{"compound": "AlAs", "space_group": "F-43m, No. 216", "system": "diffusion of Al-site La via Al vacancies, zinc-blende, q = -3", "method": "DFT-r2SCAN", "energy barrier for three-dimensional migration [eV]": 2.49}
{"compound": "C22H32CoN2O10", "space_group": "P1, No. 1", "method": "r2SCAN+rVV10", "Co-site Vzz [×10²¹ V/m²]": -13.7, "EFG asymmetry parameter η at the Co site": 0.70, "size of the Co NMR quadrupolar coupling CQ [MHz]": 139, "highest pure quadrupole resonance frequency of cobalt [MHz]": 28.2}
{"compound": "Cs2In2(Te4O10)(TeO3)2", "space_group": "P-1", "method": "DFT-r2SCAN", "stiffness coefficient c11 [GPa]": 88.7, "stiffness coefficient c12 [GPa]": 20.8, "stiffness coefficient c13 [GPa]": 27.3, "stiffness coefficient c22 [GPa]": 34.8, "stiffness coefficient c23 [GPa]": 22.7, "stiffness coefficient c33 [GPa]": 74.4}
{"compound": "CdO3Zn2", "space_group": "Cc, No. 9", "method": "DFT-r2SCAN", "stiffness coefficient c11 [GPa]": 191, "stiffness coefficient c12 [GPa]": 116, "stiffness coefficient c13 [GPa]": 96.4, "stiffness coefficient c22 [GPa]": 193, "stiffness coefficient c23 [GPa]": 101, "stiffness coefficient c33 [GPa]": 192}
{"compound": "ScS(100) on MgO(100)", "method": "r2SCAN+rVV10 with HSE06 band edges", "remark": "this method failed a lab check: a barrier's change between two metals on one substrate", "n-type Schottky barrier [eV]": 2.19, "p-type Schottky barrier [eV]": 4.51}
{"compound": "Mn2S4Sn", "space_group": "Cmmm, No. 65", "system": "at 300 kelvin", "method": "DFT-r2SCAN", "phonon frequency below which 50% of the heat is carried for a grain size of 100 nm [cm-1]": 68, "phonon frequency below which 90% of the heat is carried for a grain size of 100 nm [cm-1]": 206}
{"compound": "BaHo2O5Pd", "space_group": "P4/mbm, No. 127", "system": "neutral vacancy on the Ho sublattice, Ho-rich", "method": "DFT-r2SCAN", "formation energy without structural relaxation [eV]": 13.88}
{"compound": "NiTi2V", "space_group": "P4/mmm, No. 123", "method": "DFT-r2SCAN", "per-atom electron population of the occupied Ti(3d) states": 3.0, "normalized first moment of the occupied Ti 3d projected density of states about EF [eV]": -1.83, "per-atom electron population of the occupied V(3d) states": 4.0, "normalized first moment of the occupied V 3d projected density of states about EF [eV]": -1.59, "per-atom electron population of the occupied Ni(3d) states": 8.8, "normalized first moment of the occupied Ni 3d projected density of states about EF [eV]": -2.56}
{"compound": "Pb3SnS2Se2", "space_group": "Cmmm", "method": "optPBE-vdW", "lowest zone-centre optic mode frequency (negative when imaginary) [cm-1]": -77.26}
{"compound": "Fm-3m Ar(100) on Cmce Bi2TeO6(010)", "method": "r2SCAN+rVV10", "work per unit area to separate the interface into two free surfaces [J/m^2]": 0.136, "minimum interfacial distance [Å]": 3.39, "interface dipole [eV]": -0.349}
{"compound": "Ge2LaLiPd", "space_group": "I-4m2, No. 119", "method": "DFT-r2SCAN", "density of states at the Fermi level [per eV per atom]": 0.40}
{"compound": "ordered Ga0.25Al0.75N", "space_group": "Cm, No. 8", "system": "inner-shell 1s electrons of N atoms, reference: TiN, in space group 225", "method": "DFT-r2SCAN", "BE relative to the VBM [eV]": 395.03, "core-level shift [eV]": -2.14, "initial-state component of the XPS chemical shift [eV]": -3.56, "screening correction to the initial-state core-level shift [eV]": 1.43}
{"compound": "VTc2O9", "space_group": "Cmc21", "method": "r2SCAN+rVV10", "hull distance [meV/atom]": 8, "cohesion energy [eV/atom]": 5.39, "ρ_calc [g/cm³]": 3.69}
{"compound": "NbTi2Zn2", "space_group": "P-1, No. 2", "method": "DFT-r2SCAN", "formation energy [eV/atom]": -0.10}
{"compound": "Nb4Ta2W", "space_group": "P-1, No. 2", "method": "DFT-r2SCAN", "formation energy [eV/atom]": -0.01}
{"compound": "HfO6Si2", "space_group": "C2/c, No. 15", "method": "r2SCAN with spin–orbit coupling", "magnitude of the valence-band spin splitting [meV]": 0.00, "k-linear spin-splitting coefficient of the valence band [eV Å]": 0.00, "SOC-induced conduction-band spin splitting [meV]": 0.00, "conduction band spin splitting parameter αc [eV Å]": 0.00}
{"compound": "ZrRu(110) on a hexagonal Si3N4(10-10) substrate", "method": "r2SCAN+rVV10", "minimum interfacial distance [Å]": 2.12, "interface dipole [eV]": -0.89}
{"compound": "CsH5HgRb2", "space_group": "I4/mcm, No. 140", "method": "DFT-r2SCAN", "per-atom electron population of the occupied Cs(5p) states": 6.0, "occupied Cs 5p band centre relative to the VBM [eV]": -8.23, "per-atom electron population of the occupied Rb(4p) states": 6.0, "occupied Rb 4p band centre relative to the VBM [eV]": -10.99, "per-atom electron population of the occupied Hg(5d) states": 9.9, "occupied Hg 5d band centre relative to the VBM [eV]": -6.49}
{"compound": "CsNbO6W", "space_group": "Ima2, No. 46", "method": "DFT-r2SCAN", "ρ_calc [g/cm³]": 5.91, "decomposition energy ΔEd (compound minus competing phases) [meV/atom]": -31, "cohesion energy [eV/atom]": 6.20}
{"compound": "Ca2HLiMn2O15Si5", "space_group": "P-1, No. 2", "method": "r2SCAN+U", "net spin moment [μ_B/atom]": 0.00}
{"compound": "In0.125Al0.625Ga0.25N/Al0.375Ga0.625N on GaN(0001)", "method": "HSE06 with spin–orbit coupling", "conduction band offset Ec(Al0.375Ga0.625N) − Ec(In0.125Al0.625Ga0.25N) [eV]": 0.081, "theoretical energy gap of In0.125Al0.625Ga0.25N [eV]": 3.817, "theoretical energy gap of Al0.375Ga0.625N [eV]": 3.881}
{"compound": "AlCo3Fe2", "space_group": "P-3m1, No. 164", "method": "DFT-r2SCAN", "modulus of rigidity (G) [GPa]": 122, "Young's modulus E [GPa]": 307}
{"compound": "B1 AsIn", "method": "DFT-r2SCAN", "N(E) within ~0.4 eV of EF [states/eV per atom]": 0.492, "Γ-point frequency of the computational cell's topmost phonon branch [cm-1]": 171.7}
{"compound": "ordered Mg0.5Zn0.5O", "space_group": "P3m1, No. 156", "system": "neutral vacancy on the O sublattice, lattice site 1a (0 0 0.61), μ_O at the O-rich limit", "method": "DFT-r2SCAN", "formation energy [eV]": 4.61}
{"compound": "InMoNb2", "space_group": "P4/mmm, No. 123", "method": "DFT-r2SCAN", "remark": "metallic, and in good metals electrons carry most of the heat", "B/G": 2.73, "longitudinal acoustic velocity [km s⁻¹]": 5.22, "transverse sound velocity [km s⁻¹]": 2.59, "average sound speed v_avg [km s⁻¹]": 2.91, "Debye temp. [K]": 329, "minimum lattice thermal conductivity [W/m·K]": 0.84}
{"compound": "LuSbZr", "space_group": "I4/mmm, No. 139", "method": "DFT-r2SCAN", "remark": "metallic, and in good metals electrons carry most of the heat", "B/G": 2.03, "longitudinal acoustic velocity [km s⁻¹]": 4.03, "transverse sound velocity [km s⁻¹]": 2.20, "average sound speed v_avg [km s⁻¹]": 2.45, "Debye temp. [K]": 252, "minimum lattice thermal conductivity [W/m·K]": 0.56}
{"compound": "CaGe4O9", "space_group": "C2, No. 5", "system": "N-for-O substitution, lattice site 2a (0 0.23 0), growth environment most favourable for its incorporation", "method": "r2SCAN with HSE06 band edges", "energy of formation for net charge +2 with the electron chemical potential at the VBM [eV]": 0.11, "energy of formation for net charge 0 with the electron chemical potential at the VBM [eV]": 2.80, "energy of formation for net charge -1 with the electron chemical potential at the VBM [eV]": 5.31}
{"compound": "Hf3TeSe5", "space_group": "P31m", "method": "r2SCAN+D3(BJ)", "lowest zone-centre optic mode frequency (negative when imaginary) [cm-1]": 56.58}
{"compound": "Al8O14Si", "space_group": "Pmc21, No. 26", "method": "DFT-r2SCAN", "r2SCAN band gap without spin-orbit coupling [eV]": 4.04}
{"compound": "Ag3Si", "space_group": "C2/m, No. 12", "method": "DFT-r2SCAN", "cell volume per atom [Å³/atom]": 16.8}
{"compound": "Co2PdSi3Ti3", "space_group": "Amm2, No. 38", "method": "BLYP", "cell volume per atom [Å³/atom]": 14.2}
{"compound": "In2O3", "space_group": "Pbcn", "method": "DFT-PBEsol", "remark": "doubtful", "static εr": 14.7}